Simulation summary

formula	space group	functional	Re(ε) at 633 nm	dielectric loss factor ε″ at 633 nm wavelength
hafnium gallium silicide Hf4GaSi3	Pmm2	r2SCAN	3.9	19
YMgSn2	P4/mmm	r2SCAN	-8.5	14
zirconium titanium carbide ZrTi5C6	C2/m	r2SCAN	6.1	17
NiAs-type platinum monobismuthide	-	r2SCAN	-16	23
Mg-Ag-Sn compound Mg2Ag4Sn	Immm	r2SCAN	-12	15
La-Pd-Ga compound La2Pd4Ga5	Fmmm	r2SCAN	-2.8	17
Ca-Pt-In compound CaPt2In7	I4/mmm	r2SCAN	-14	22
Y-Pd-Al compound YPdAl3	Pnma	r2SCAN	-0.71	22
Sc4HfRh5	P4/mmm	r2SCAN	-4.4	11
Sc3Ru3GeSi2	P-62m	r2SCAN	2.2	22
Pd-Au-Zn compound Pd3Au2Zn2	C2/m	r2SCAN	-5.2	14
WCr3	P4/mmm	r2SCAN	16	36
Sr-Ga-Al compound Sr3Ga8Al3	Immm	r2SCAN	-4.3	32
Hf-Pd-Ag compound HfPdAg	C2/m	r2SCAN	12	13
La3IrZn3	C2/m	r2SCAN	-4.7	18
Ti-Pd-Al compound TiPd6Al5	Immm	r2SCAN	-9.2	16
CaMg2Cu2Sn2	R-3m	r2SCAN	12	21
Ag3TiTe4	P-43m	r2SCAN+rVV10	12	2.5
YbThGe2O7	C2	r2SCAN	2.4	1.6
Ta-Rh-Pd compound Ta6Rh5Pd	Immm	r2SCAN	2.1	30
CoRuSe2	P-4m2	r2SCAN+rVV10	3.4	16
Mg5Al9	R-3m	r2SCAN	-37	26
Sc4SnCSb	Cmcm	r2SCAN	8.9	16
Ti-Ni-Ru-Ga compound TiNiRuGa	F-43m	r2SCAN	12	20
Ag4Au3Zn4	Imm2	r2SCAN	-19	13
Ca-Au-Bi compound CaAu2Bi	Fm-3m	r2SCAN	-11	14
CaMgAg4	P6/mmm	r2SCAN	-19	9.0
Ba2Ag3ZnSn4	P-4m2	r2SCAN	1.0	9.5
Ba-Ni-In compound BaNiIn4	Pmma	r2SCAN	-6.3	25
potassium tantalum selenide KTaSe3	P63mc	r2SCAN+rVV10	14	8.9
Ni5B16	Pmma	r2SCAN	1.6	15
Ti-Rh-Cu compound Ti8RhCu3	P4/mmm	r2SCAN	-2.4	30